DFT results

Compound  Symmetry  Method  Volume scaling exponent of the magnetic moment  Inverse volume compressibility [GPa]
La2FeRuAs2O2  P-4m2  r2SCAN meta-GGA  0.65  93.2
L10 PdPt  -  r2SCAN meta-GGA  14.6  218